DFT results

La2Ru2Ga (C2/c) | r2SCAN | principal EFG component Vzz at the La site: 15.5 ×10²¹ V/m² | (Vxx − Vyy)/Vzz at the La site: 0.97 | magnitude of the La quadrupole coupling constant: 77.2 MHz | highest NQR transition frequency for La: 14.9 MHz | principal EFG component Vzz at the Ru site: -12.0 ×10²¹ V/m² | (Vxx − Vyy)/Vzz at the Ru site: 0.76
tetragonal YCuZnGe2 (I-4m2, no. 119) | r2SCAN | principal EFG component Vzz at the Zn site: -1.54 ×10²¹ V/m² | (Vxx − Vyy)/Vzz at the Zn site: 0.00 | magnitude of the Zn quadrupole coupling constant: 4.53 MHz | highest NQR transition frequency for Zn: 1.36 MHz | principal EFG component Vzz at the Ge site: 8.04 ×10²¹ V/m² | (Vxx − Vyy)/Vzz at the Ge site: 0.26
tetragonal Pd4CuZn5 (P4/mmm, no. 123) | r2SCAN | principal EFG component Vzz at the Cu site: 0.70 ×10²¹ V/m² | (Vxx − Vyy)/Vzz at the Cu site: 0.00 | magnitude of the Cu quadrupole coupling constant: 3.74 MHz | highest NQR transition frequency for Cu: 1.87 MHz
triclinic C13H13BrCuN2O2 (P-1, no. 2) | r²SCAN+rVV10 | principal EFG component Vzz at the Cu site: -4.10 ×10²¹ V/m² | (Vxx − Vyy)/Vzz at the Cu site: 0.83 | magnitude of the Cu quadrupole coupling constant: 21.8 MHz | highest NQR transition frequency for Cu: 12.1 MHz | principal EFG component Vzz at the Br site: 26.6 ×10²¹ V/m² | (Vxx − Vyy)/Vzz at the Br site: 0.26
C12H12BrNO5 (P21) | r²SCAN+rVV10 | principal EFG component Vzz at the N site: -2.49 ×10²¹ V/m² | (Vxx − Vyy)/Vzz at the N site: 0.19 | magnitude of the N quadrupole coupling constant: 1.23 MHz | highest NQR transition frequency for N: 0.983 MHz | principal EFG component Vzz at the Br site: 74.2 ×10²¹ V/m² | (Vxx − Vyy)/Vzz at the Br site: 0.15
tetragonal YNiRh4Ga2 (P4/mmm, no. 123) | r2SCAN | principal EFG component Vzz at the Rh site: -0.68 ×10²¹ V/m² | (Vxx − Vyy)/Vzz at the Rh site: 0.84
tetragonal V2PtGe (P4/mmm, no. 123) | r2SCAN | principal EFG component Vzz at the V site: 3.39 ×10²¹ V/m² | (Vxx − Vyy)/Vzz at the V site: 0.76 | magnitude of the V quadrupole coupling constant: 4.26 MHz | highest NQR transition frequency for V: 0.858 MHz | principal EFG component Vzz at the Ge site: -5.76 ×10²¹ V/m² | (Vxx − Vyy)/Vzz at the Ge site: 0.00
monoclinic Rh2Zn (C2/m, no. 12) | r2SCAN | principal EFG component Vzz at the Zn site: -2.78 ×10²¹ V/m² | (Vxx − Vyy)/Vzz at the Zn site: 0.76 | magnitude of the Zn quadrupole coupling constant: 8.21 MHz | highest NQR transition frequency for Zn: 2.26 MHz
hexagonal Ta6MnSn2 (P-62m, no. 189) | r2SCAN | principal EFG component Vzz at the Mn site: 4.68 ×10²¹ V/m² | (Vxx − Vyy)/Vzz at the Mn site: 0.00 | magnitude of the Mn quadrupole coupling constant: 37.3 MHz | highest NQR transition frequency for Mn: 11.2 MHz | principal EFG component Vzz at the Sn site: 10.1 ×10²¹ V/m² | (Vxx − Vyy)/Vzz at the Sn site: 0.00
orthorhombic V4Si2N (Pbam, no. 55) | r2SCAN | principal EFG component Vzz at the Si site: -4.33 ×10²¹ V/m² | (Vxx − Vyy)/Vzz at the Si site: 0.58 | principal EFG component Vzz at the N site: -0.30 ×10²¹ V/m² | (Vxx − Vyy)/Vzz at the N site: 0.45 | magnitude of the N quadrupole coupling constant: 0.146 MHz | highest NQR transition frequency for N: 0.126 MHz
tetragonal CaPd5Sn (P4/mmm, no. 123) | r2SCAN | principal EFG component Vzz at the Ca site: -0.38 ×10²¹ V/m² | (Vxx − Vyy)/Vzz at the Ca site: 0.00 | magnitude of the Ca quadrupole coupling constant: 0.378 MHz | highest NQR transition frequency for Ca: 0.081 MHz | principal EFG component Vzz at the Sn site: -5.38 ×10²¹ V/m² | (Vxx − Vyy)/Vzz at the Sn site: 0.00
BaFeNpO5 (C2/c) | r²SCAN+U | principal EFG component Vzz at the Ba site: 19.8 ×10²¹ V/m² | (Vxx − Vyy)/Vzz at the Ba site: 0.18 | magnitude of the Ba quadrupole coupling constant: 113 MHz | highest NQR transition frequency for Ba: 56.9 MHz | principal EFG component Vzz at the Fe site: -14.6 ×10²¹ V/m² | (Vxx − Vyy)/Vzz at the Fe site: 0.26